Computed values

## YNb₃S₆ (P6₃/mcm)
r²SCAN results
electron density of states mass: 1.1 m_e
effective density of conduction states at 300 K: 2.8e+19 per cm³
distance to the next conduction band: 0.45 eV
hole mass: 0.52 m_e
hole density of states mass: 0.52 m_e
effective density of valence states at 300 K: 9.3e+18 per cm³